r²SCAN+rVV10 run on zinc-blende ZnTe (110)/tetragonal AlInAs2 (100) [zincblende (110)] interface, coincidence cell 3 (remark: this method missed its lab check) finished: valence-band edge of the film above that of the substrate = 0.02 eV, conduction-band edge of the film above that of the substrate = 0.48 eV